Computed values

MgZnBiSbN4 [Pc, No. 7]
functional: PBEsol
unit cell volume (16 atoms): 236.2 Å³

Ba2PtCu [R3m, No. 160]
functional: r2SCAN
unit cell volume (hexagonal axes, 12 atoms): 443.9 Å³

Au5BiF8 [C2/m, No. 12]
functional: PBEsol
unit cell volume: 447.4 Å³
number of atoms in the cell: 28
volume per atom: 15.98 Å³

Al9P [Cmcm, No. 63]
functional: r2SCAN
unit cell volume (40 atoms): 650.0 Å³

Li3Tb2ErSe6 [C2/m, No. 12]
functional: r2SCAN
unit cell volume: 554.6 Å³
number of formula units Z: 2
volume per atom: 23.11 Å³

skutterudite EuFe4P12
functional: r2SCAN
unit cell volume (34 atoms): 472.6 Å³
volume per atom: 13.90 Å³

RuGaAl [Fdd2, No. 43]
functional: r2SCAN
unit cell volume: 331.0 Å³
number of atoms in the cell: 24
volume per atom: 13.79 Å³

Na3Sc3C2Cl4 [P-3m1]
functional: r2SCAN
unit cell volume: 209.4 Å³
number of atoms in the cell: 12

BaLaGa4 [P6/mmm, No. 191]
functional: PET-OMat-S (machine-learned potential)
unit cell volume (6 atoms): 160.9 Å³

Cr3AlC2 [P63/mmc]
functional: r2SCAN
unit cell volume (Z = 2): 130.6 Å³

NaYAs2O7 [C2, No. 5]
functional: r2SCAN
unit cell volume (22 atoms): 316.9 Å³

ScZrIr2 [P4/mmm, No. 123]
functional: r2SCAN+rVV10
unit cell volume: 68.60 Å³
number of formula units Z: 1

BaAu2SiS2Se2 [P21212, No. 18]
functional: HSE06
unit cell volume: 425.1 Å³
number of formula units Z: 2

NaYNi4Si2 [P-6m2, No. 187]
functional: PET-OMat-S (machine-learned potential)
unit cell volume: 132.8 Å³
number of formula units Z: 1
volume per atom: 16.60 Å³

MgMoO4 [P21/c]
functional: HSE06
unit cell volume: 636.2 Å³
number of atoms in the cell: 24
volume per atom: 26.51 Å³

YGeCl5 [C2/c, No. 15]
functional: r2SCAN+rVV10
unit cell volume (28 atoms): 786.5 Å³